Computed values

We ran BEEF-vdW on Al5Rh2Ru3 in P2/m, #10 and found that its unit cell volume (Z = 1) is 136.0 Å³.
We ran DFT-PBEsol on Ga4BAs3Sb2 in R3m, #160 and found that its cell volume V (hexagonal axes) is 692.8 Å³ and its number of atoms in the cell is 30.
When Al4GaBN6 in Cm, #8 is calculated with DFT-r2SCAN, the unit-cell volume is 234.7 Å³ and the number of atoms in the cell is 24.
When Y3O in P6322, #182 is calculated with SevenNet-l3i5 (machine-learned potential), the cell volume V (Z = 2) is 175.7 Å³.
When Ta2Zr3Si3C in P63/mcm, #193 is calculated with DFT-r2SCAN, the unit cell volume (18 atoms) is 286.7 Å³ and the volume per atom is 15.93 Å³.
We ran DFT-r2SCAN on LiTiF4 in I41md and found that its volume of the conventional unit cell is 269.3 Å³, its number of atoms in the cell is 24 and its volume per atom is 11.22 Å³.
We ran DFT-PBEsol on Ti3Pt3GeSi2 in P-6 and found that its volume of the unit cell (9 atoms) is 133.6 Å³ and its volume per atom is 14.84 Å³.
We ran vdW-DF3-opt2 on Mg2GeSe4 in Pnma, #62 and found that its conventional cell volume (28 atoms) is 671.2 Å³.
We ran PET-OMat-S (machine-learned potential) on InAg3Sb2 in I4/mmm, #139 and found that its conventional cell volume (Z = 2) is 293.8 Å³.
When Bi2Te2Se in C2/m, #12 is calculated with GFN1-xTB (tight binding), the cell volume V (Z = 2) is 284.3 Å³.
We ran DFT-r2SCAN on Ca3Mg4Si4 in Cm and found that its unit cell volume is 486.4 Å³, its number of atoms in the cell is 22 and its volume per atom is 22.11 Å³.
When demicheleite-(Br) (bismuth sulfobromide) in Pnma, #62 is calculated with vdW-DF2, the volume of the unit cell is 378.2 Å³ and the number of atoms in the cell is 12.